Simulation summary

Cu2ZnSiS2Te2 [C2], +1.5% biaxial strain in the (001) plane, other dimensions held
functional: DFT-PBEsol
lowest optical phonon frequency at Γ (imaginary shown as negative): 66.12 cm^-1

Ba2SnBr [C2/m]
functional: r2SCAN+rVV10
barium 5d density of states at the Fermi energy per eV per barium atom: 0.11
tin 5s density of states at the Fermi energy per eV per tin atom: 0.001
tin 5p density of states at the Fermi energy per eV per tin atom: 0.072
bromine 4p density of states at the Fermi energy per eV per bromine atom: 0.002

DyRhIn5 [P4/mmm]
functional: DFT-r2SCAN
plasma frequency along the a axis: 5.3 eV
plasma energy along the c axis: 4.2 eV

L21 Rh2MnGe
functional: DFT-r2SCAN
wavelength of the reflectance dip: 400 nm
reflectivity at the dip: 36 %

LiCuP2O6 [C2/c]
functional: DFT-r2SCAN
electron effective mass m_e* at 29° from the (001) normal: 0.59 m_e
electron effective mass along b: 0.79 m_e
electron m* at 9° relative to [10−1]: 0.80 m_e

Sb2Te3 [C2/m], mobile holes (h⁺)
functional: HSE06 with spin–orbit coupling
maximum S²σ/τ at 300 K for abs(S) ≥ 100 μV/K: 7.1 ×10¹⁰ W/(m K² s)

Y7Ta3O18 [P-1]
functional: DFT-r2SCAN
mean net atomic charge of Y from Bader analysis: 2.26 e
mean net atomic charge of Ta from Bader analysis: 3.04 e
mean net atomic charge of O from Bader analysis: -1.38 e

SrAg2TeSe [P3m1]
functional: r2SCAN and r2SCAN+rVV10
electronic part of the relative permittivity (ε_el): 7.57
ionic contribution to the dielectric constant: 5.98
n: 2.75
optical birefringence: 0.014
normal-incidence reflectivity from ε_∞: 0.218
high-frequency polarizability α_∞: 21.8 Å³ per formula unit

Cs5KAsI3 [P2_1/c]
functional: r2SCAN+rVV10
ρ_calc: 3.73 g cm⁻³
energy above the convex hull of competing phases: 40 meV/atom
cohesive energy of the solid: 2.46 eV atom⁻¹

Cs3Re3S4I4 [Fm-3m]
functional: r2SCAN+rVV10
V_zz at the Cs nucleus: -2.28 ×10²¹ V/m²
Cs-site field-gradient asymmetry parameter: 0.10
Cs NQCC (absolute value): 0.189 MHz
highest pure quadrupole resonance frequency of cesium: 0.041 MHz
V_zz at the Re nucleus: 4.55 ×10²¹ V/m²
Re-site field-gradient asymmetry parameter: 0.00

Zn2Fe(PO4)2 [P-1], at 300 K
functional: r2SCAN+U
median free path ℓ of the phonons that carry heat: 22 nm
median phonon group velocity (heat-carrying modes): 3.0 km/s
τ_median of heat-conducting phonons: 6.1 ps

Y5AlBi2 [Pbam]
functional: r2SCAN+rVV10
cell volume per atom: 29 Å3/atom

InAl3Te4 [P63mc]
functional: HSE06 with spin–orbit coupling
undoped thermopower S at 600 K with relaxation time inversely proportional to the DOS: 779 μV K⁻¹
undoped thermopower S at 900 K with relaxation time inversely proportional to the DOS: 527 μV K⁻¹

Ti4SiC2 [Cmcm]
functional: DFT-r2SCAN
bulk elastic modulus: 189 GPa

Ra3In2O6 [I4/mmm]
functional: DFT-r2SCAN
calculated band gap: 1.1 eV

Rb(H2SeO3)(HSeO3) [P212121], on the r2SCAN structure
functional: G0W0@r2SCAN
calculated band gap: 7.1 eV
expt.: optical gap 4.84 eV (single crystal, 293 K, optical absorption edge)

CdBe3S4 [R3m], at 0.5 GPa
functional: HSE12
calculated E_g (direct): 3.429 eV

In0.1875Al0.3125Ga0.5P/Zn0.125Mg0.875S0.875Te0.125 on MgS(110)
functional: HSE06 with spin–orbit coupling
band offset VBM(In0.1875Al0.3125Ga0.5P) − VBM(Zn0.125Mg0.875S0.875Te0.125): 1.024 eV
calculated E_g(In0.1875Al0.3125Ga0.5P): 2.079 eV
calculated E_g(Zn0.125Mg0.875S0.875Te0.125): 3.304 eV

CaYAsSe [R3m]
functional: r2SCAN+rVV10
electron eff. mass (ab plane): 0.31 m_e
effective mass of electrons along the crystallographic c axis: 0.33 m_e

Te substituting for Si at the Sc3Si5(11-20)/Si(001) interface, 1.12×10¹⁴ per cm²
functional: DFT-r2SCAN
remark: a lone dopant may differ; an idealized interface; this method failed its lab check
barrier height for electrons (Φ_B,n): 0.08 eV
hole barrier height: 0.69 eV

Ti2InS [R3m]
functional: DFT-r2SCAN
plasma frequency: 3.17 eV
rms electron group velocity at E_F: 2.98 ×10⁵ m/s
ρλ: 15.8 ×10⁻¹⁶ Ω m²
lowest plasma frequency ω_p: 1.90 eV
maximum Drude plasma frequency: 3.64 eV
product of bulk resistivity and mean free path (ρ_0λ) along the optimal axis: 12.3 ×10⁻¹⁶ Ω m²

KInBr3 [P-3], electron transport
functional: HSE06 with spin–orbit coupling
Seebeck coefficient α for a doping density of 1e+18/cm³ at 300 K: -471 μV K⁻¹
Seebeck coefficient α for a doping density of 1e+19/cm³ at 300 K: -277 μV K⁻¹
Seebeck coefficient α for a doping density of 1e+20/cm³ at 300 K: -111 μV K⁻¹

ScZn2Sn2 [Cmcm]
functional: DFT-r2SCAN
scandium 3d density of states at the Fermi energy per eV per scandium atom: 0.49
zinc 3d density of states at the Fermi energy per eV per zinc atom: 0.004
tin 5s density of states at the Fermi energy per eV per tin atom: 0.035
tin 5p density of states at the Fermi energy per eV per tin atom: 0.20

TaHfMo4 [P-3m1], on the lattice of TaNbMo4
functional: DFT-r2SCAN
ρ_0λ along c: 7.090 10⁻¹⁶ Ω m²

Tb3Al [Pm-3m], (221) surface plane
functional: DFT-r2SCAN
γ_surf: 1.1 J m⁻²

Cu3Ga3Te4Se2 [C2], missing copper atom (VCu), site 4c at 0.04 0 0.29, in the growth that favours it most
functional: r2SCAN+rVV10 with HSE06 band edges
formation energy E_f of the defect with charge 0 for a Fermi level at the top of the valence band: 0.34 eV
formation energy E_f of the defect with charge -1 for a Fermi level at the top of the valence band: 0.37 eV

MnGeO [P1]
functional: DFT-r2SCAN
single-crystal elastic constant C24: 18.0 GPa
single-crystal elastic constant C25: -0.1 GPa
single-crystal elastic constant C26: 1.6 GPa
single-crystal elastic constant C34: 10.3 GPa
single-crystal elastic constant C35: 1.1 GPa
single-crystal elastic constant C36: -0.8 GPa

DyAl2Si2 [P-3m1]
functional: DFT-r2SCAN
E_f: -0.4 eV atom⁻¹

CdGaAlSe3Te [P1]
functional: DFT-PBEsol
cell volume per atom: 27 Å3/atom

InAlS3 [Pm-3m]
functional: DFT-PBEsol
elastic stiffness coefficient c11: 97.10 GPa
elastic stiffness coefficient c12: 54.95 GPa
elastic stiffness coefficient c44: -10.08 GPa

amorphous SiAlTiOx (Si:Al:Ti = 50:36:14)
functional: r2SCAN+rVV10
remark: a learned potential made the glass
average Born dynamical charge of aluminum: 2.79 e
average Born dynamical charge of oxygen: -1.76 e
average Born dynamical charge of silicon: 3.32 e
average Born dynamical charge of titanium: 3.92 e

Ta2FeNiSn2 [I-42d]
functional: DFT-r2SCAN
shear modulus μ: 91.6 GPa
Young's modulus: 234 GPa
Poisson's ratio ν: 0.28
ρ_calc: 11.3 g cm⁻³
inverse volume compressibility: 174 GPa
elastic anisotropy (universal index): 0.11